| crystal | space group | functional | energy width of the spin-wave spectrum [meV] |
|---|---|---|---|
| Sr4CrNb3O12 | No. 229 | r2SCAN meta-GGA | 172 |